Y4SbTe7 in P-4m2 | r2SCAN+rVV10 | interband ε_2 at 0.5 eV 7.3 | interband ε_2 at 0.75 eV 8.5 | interband ε_2 at 1 eV 4.5 | interband ε_2 at 1.25 eV 3.1 | interband ε_2 at 1.5 eV 3.3 | interband ε_2 at 2 eV 4.2
cubic PdCu4Sb in F-43m | r²SCAN | interband ε_2 at 3 eV 11 | interband ε_2 at 5 eV 7.7
tetragonal Y2NbPd9 in P4/mmm | r²SCAN | interband ε_2 at 0.5 eV 3.2 | interband ε_2 at 0.75 eV 9.3 | interband ε_2 at 1 eV 17 | interband ε_2 at 1.25 eV 20 | interband ε_2 at 1.5 eV 31 | interband ε_2 at 2 eV 32
tetragonal Mn2CoRu in P4/mmm | r²SCAN | interband ε_2 at 3 eV 21 | interband ε_2 at 5 eV 7.4
cubic AmO2 in Fm-3m | r²SCAN | interband ε_2 at 3 eV 0.80 | interband ε_2 at 5 eV 4.1
rhombohedral Zr2IrAl3 in R-3m | r²SCAN | interband ε_2 at 0.5 eV 63 | interband ε_2 at 0.75 eV 44 | interband ε_2 at 1 eV 40 | interband ε_2 at 1.25 eV 31 | interband ε_2 at 1.5 eV 30 | interband ε_2 at 2 eV 23
orthorhombic RhPdGe in Pnma | r²SCAN | interband ε_2 at 3 eV 12 | interband ε_2 at 5 eV 8.0
cubic Ta6PtSn in Pm-3 | r²SCAN | interband ε_2 at 0.5 eV 87 | interband ε_2 at 0.75 eV 39 | interband ε_2 at 1 eV 31 | interband ε_2 at 1.25 eV 36 | interband ε_2 at 1.5 eV 39 | interband ε_2 at 2 eV 37
orthorhombic Ti3MoGa in Cmcm | r²SCAN | interband ε_2 at 3 eV 20 | interband ε_2 at 5 eV 9.7
hexagonal ZrPd3 in P6_3/mmc | r²SCAN | interband ε_2 at 0.5 eV 12 | interband ε_2 at 0.75 eV 12 | interband ε_2 at 1 eV 15 | interband ε_2 at 1.25 eV 27 | interband ε_2 at 1.5 eV 21 | interband ε_2 at 2 eV 23
monoclinic Hf2CuBi in P2_1/m | r²SCAN | interband ε_2 at 0.5 eV 30 | interband ε_2 at 0.75 eV 30 | interband ε_2 at 1 eV 23 | interband ε_2 at 1.25 eV 17 | interband ε_2 at 1.5 eV 15 | interband ε_2 at 2 eV 17